At the derived from HSE06 and from r2SCAN's bands fitted to HSE06's (with spin-orbit coupling) level, magnesium orthogermanate (Mg2GeO4) (Imma, No. 74) (temperature: 300, bands: hse06, carriers: electrons, doping: 19) shows a theoretical band gap with spin-orbit coupling of 4.97 eV. Experiment gives Mg2GeO4 (spinel, Fd-3m) an optical gap of 5.1 eV (film, spectroscopic ellipsometry).